{"formula": "Br₆In₃NaRb₂", "sg": "C2/m", "xc": "r2SCAN+rVV10", "closest Na–Br contact distance [Å]": 2.96, "closest In–Br contact distance [Å]": 3.17, "closest Rb–Br contact distance [Å]": 3.35}